Computed values

Compound; Symmetry; Method; Result
HfVSe4; P21/m; r²SCAN+D3(BJ); "unit cell volume 273.6 Å³; number of formula units Z 2"
orthorhombic Co3Ba4O10; Cmce; r²SCAN; "unit cell volume (68 atoms) 943.8 Å³; volume per atom 13.88 Å³"
cubic Ba3SbO; Pm-3m; r²SCAN+rVV10; "unit cell volume 154.8 Å³; number of atoms in the cell 5"
trigonal Cs3BiAs2O8; P-3m1; r²SCAN; "unit cell volume 275.5 Å³; number of atoms in the cell 14"